First-principles data

1. fcc ErH3: r2SCAN meta-GGA conventional cell volume (Z = 4) 130.1 Å³
2. BiScS3 (space group No. 11): HSE06 hybrid DFT conventional cell volume (10 atoms) 261.3 Å³, volume per atom 26.13 Å³
3. NbHg2SbO6 (space group No. 5): HSE06 hybrid DFT conventional cell volume (20 atoms) 362.4 Å³
4. Zn3Hg2MgS6 (space group No. 156): DFT-LDA conventional cell volume 253.7 Å³, number of formula units Z 1
5. W2AlInO8 (space group No. 164): r2SCAN meta-GGA conventional cell volume (12 atoms) 196.2 Å³, volume per atom 16.35 Å³
6. SnHgF6 (space group No. 148): AM05 conventional cell volume (hexagonal axes, 24 atoms) 346.9 Å³
7. PtRhScMg (space group No. 216): DFT (PBEsol) conventional cell volume 252.3 Å³, number of atoms in the cell 16
8. Na3Ni4(BO3)4 (space group R3): r2SCAN+U conventional cell volume (hexagonal axes, 69 atoms) 797.6 Å³
9. Ni2CuO3 (space group No. 12): DFT (PBEsol) conventional cell volume 213.6 Å³, number of formula units Z 4, volume per atom 8.901 Å³
10. Hf5C4N (space group No. 166): r2SCAN meta-GGA conventional cell volume (hexagonal axes) 368.3 Å³, number of formula units Z 3, volume per atom 12.28 Å³
11. Sc2PN (space group No. 123): PET-OMat-S (machine-learned potential) conventional cell volume 61.76 Å³, number of formula units Z 1, volume per atom 15.44 Å³
12. AlRbO2 (space group No. 227): r2SCAN meta-GGA conventional cell volume 516.5 Å³, number of formula units Z 8